First-principles data

We ran DFT-r2SCAN on Na2PdGa [P63/mmc] and found that its unit cell volume is 174.4 Å³ and its number of atoms in the cell is 8. When 1T-TaS2 [P-3m1] is calculated with DFT-r2SCAN, the unit cell volume is 61.32 Å³ and the number of formula units Z is 1. When tetragonal Sc<sub>4</sub>Hf<sub>3</sub>Os<sub>5</sub> [P4/mmm] is calculated with DFT-r2SCAN, the unit cell volume (12 atoms) is 221.4 Å³ and the volume per atom is 18.45 Å³. We ran DFT-HSE06 on rhombohedral BeZn<sub>6</sub>Te<sub>7</sub> [R3] and found that its unit cell volume (hexagonal axes, Z = 3) is 1173 Å³. We ran DFT-r2SCAN on trigonal CaAs<sub>2</sub>O<sub>6</sub> [P-31m] and found that its unit cell volume is 103.8 Å³ and its number of formula units Z is 1. We ran DFT-r2SCAN on cubic MgRh<sub>2</sub>Ga [Fm-3m] and found that its unit cell volume is 222.0 Å³ and its number of atoms in the cell is 16. When beta-beryllium oxide is calculated with DFT-r2SCAN, the unit cell volume (8 atoms) is 57.12 Å³. We ran PET-MAD-S 1.6 (machine-learned potential) on V [P6/mmm] and found that its unit cell volume is 40.54 Å³ and its number of atoms in the cell is 3. When tetragonal Ru<sub>2</sub>PtAl<sub>3</sub> [P4/mmm] is calculated with DFT-PBEsol, the unit cell volume (Z = 1) is 81.17 Å³. We ran r²SCAN+rVV10 on orthorhombic Be<sub>5</sub>ZnAs<sub>2</sub>Se<sub>3</sub> [Imm2] and found that its unit cell volume (22 atoms) is 370.9 Å³. We ran r²SCAN+U on monoclinic NaCa<sub>5</sub>Ni<sub>4</sub>O<sub>12</sub> [C2] and found that its unit cell volume (Z = 2) is 490.6 Å³. When orthorhombic MgVBe<sub>2</sub> [Pmm2] is calculated with DFT-r2SCAN, the unit cell volume (Z = 20) is 1037 Å³. We ran r²SCAN+SOC on tetragonal Pt<sub>5</sub>Au [P4/mmm] and found that its unit cell volume is 93.78 Å³ and its number of formula units Z is 1. When triclinic WCu [P-1] is calculated with DFT-r2SCAN, the unit cell volume is 1104 Å³ and the number of atoms in the cell is 80. When trigonal Ba<sub>3</sub>Ta<sub>2</sub>TiO<sub>9</sub> [P-3m1] is calculated with SevenNet-0 (machine-learned potential), the unit cell volume (Z = 1) is 208.4 Å³ and the volume per atom is 13.89 Å³. When B20 manganese monosilicide is calculated with DFT-PBEsol, the unit cell volume (8 atoms) is 89.41 Å³. We ran DFT-PBEsol on monoclinic aluminum telluride (Al<sub>2</sub>Te<sub>3</sub>) [Cc] and found that its unit cell volume is 625.1 Å³ and its number of atoms in the cell is 20. When CoAl3 [Pnma] is calculated with DFT-r2SCAN, the unit cell volume (16 atoms) is 224.5 Å³ and the volume per atom is 14.03 Å³. We ran DFT-PBEsol on MnInAl₂Zn₂S₈ [No. 12] and found that its unit cell volume is 519.3 Å³ and its number of atoms in the cell is 28. We ran DFT-HSE06 on Ba2ZnF6 [I4/mmm] and found that its unit cell volume is 277.4 Å³ and its number of formula units Z is 2. We ran DFT-r2SCAN on tetragonal Re<sub>5</sub>Ge<sub>3</sub> [I4/mcm] and found that its unit cell volume (32 atoms) is 468.2 Å³. When trigonal Hf<sub>2</sub>Au<sub>4</sub>Cd<sub>3</sub> [P-3m1] is calculated with PET-MAD-S 1.6 (machine-learned potential), the unit cell volume (9 atoms) is 171.8 Å³. We ran DFT-PBEsol on rhombohedral ScCd<sub>3</sub>AlO<sub>6</sub> [R3m] and found that its unit cell volume (hexagonal axes) is 435.7 Å³ and its number of atoms in the cell is 33. When orthorhombic NdNiO<sub>3</sub> is calculated with DFT-PBE, the unit cell volume (Z = 4) is 227.0 Å³. We ran r²SCAN+rVV10 on rhombohedral Tl<sub>3</sub>Ce<sub>3</sub>VSe<sub>8</sub> [R-3m] and found that its unit cell volume (hexagonal axes) is 1378 Å³ and its number of formula units Z is 3. We ran DFT-PBE on rhombohedral Hf<sub>3</sub>Sn<sub>3</sub>N<sub>8</sub> [R-3m] and found that its unit cell volume (hexagonal axes, Z = 3) is 571.1 Å³. We ran PET-OMat-S (machine-learned potential) on tetragonal TiAu<sub>4</sub> [I4/m] and found that its unit cell volume (Z = 2) is 172.7 Å³. When cubic Fe<sub>2</sub>TiSi [Fm-3m] is calculated with DFT-PBEsol, the unit cell volume (16 atoms) is 178.1 Å³ and the volume per atom is 11.13 Å³. When TiV2Ru [F-43m] is calculated with DFT-r2SCAN, the unit cell volume is 221.0 Å³, the number of atoms in the cell is 16 and the volume per atom is 13.81 Å³. When cubic MnRuPtGa [F-43m] is calculated with PET-OMat-S (machine-learned potential), the unit cell volume is 227.0 Å³ and the number of formula units Z is 4. We ran DFT-r2SCAN on cubic KSrLaTeO<sub>6</sub> [F-43m] and found that its unit cell volume (40 atoms) is 598.8 Å³. We ran DFT-r2SCAN on cubic KBaBi<sub>4</sub> [F-43m] and found that its unit cell volume (Z = 4) is 870.7 Å³ and its volume per atom is 36.28 Å³.